Calculated properties

When TlCaI2Br (Cmcm) is calculated with vdW-DF-cx, the ρ is 5.34 g/cc and the energy relative to the most stable decomposition products is 1 meV per atom.
When NbZn2 (Fd-3m) is calculated with PBEsol, the lowest optical-branch frequency at the BZ center (negative for an imaginary mode) is 102.5 1/cm, the λ$_e$-ph is 0.237 and the conduction-electron mean free path at room temperature is 8.909 nm.